r2SCAN+rVV10 run on Co(10-10) [P63/mmc]/BaSe(100) [Fm-3m] junction finished: closest atomic contact across the interface = 2.52 angstrom, interfacial dipole shift = 2.23 eV
r2SCAN+rVV10 run on LuRh2(110) [Fd-3m]/LaAlO3(110) [Pm-3m] junction finished: closest atomic contact across the interface = 2.14 angstrom, interfacial dipole shift = 0.89 eV